Task: estimate the LDA result for Al₂InSb₃ [Cmc2₁, no. 36] (remark: doubtful: it includes the strain energy of another functional's geometry).
Answer: alloy formation enthalpy from the P63mc parent compounds InSb and AlSb -0.956 meV per atom